Within hybrid DFT (HSE06), interstitial F in α-quartz SiO2 in P3221 is found to have a (+/0) level relative to the valence band maximum of 1.40 eV, a (+/0) level's depth below the conduction band minimum of 6.41 eV, a (0/-) level relative to the valence band maximum of 2.04 eV and a (0/-) level's depth below the conduction band minimum of 5.77 eV.